First-principles data

Formula, Space group, Method, max. principal optical refractive index extrapolated to zero photon energy, Oscillator energy in the single-oscillator model of refractive index dispersion [eV]
Pb3TiO5, P4/nmm, "r2SCAN+rVV10 with the gap of HSE06, with independent particles", 2.48, 5.9